First-principles data

## ScZn₃GaO₆ (No. 160)
PBEsol results
cell volume V (hexagonal axes, 33 atoms): 377.7 Å³

## MgZn₂O₃ (No. 44)
r2SCAN results
cell volume V: 141.6 Å³
number of formula units Z: 2
volume per atom: 11.80 Å³

## ZrPd₂Ge₃ (No. 139)
PET-OMat-S (machine-learned potential) results
cell volume V: 433.8 Å³
number of atoms in the cell: 24

## α-MnSO₄
PBE0 results
cell volume V: 295.2 Å³
number of formula units Z: 4